Calculated properties

| crystal | symmetry | method | result |
|---|---|---|---|
| Ti3Os | Immm | PET-OMat-S (machine-learned potential) | conventional cell volume 127.3 Å³; number of formula units Z 2 |
| T′-lanthanum copper oxide | I4/mmm | r2SCAN+U | unit cell volume (14 atoms) 201.5 Å³; volume per atom 14.39 Å³ |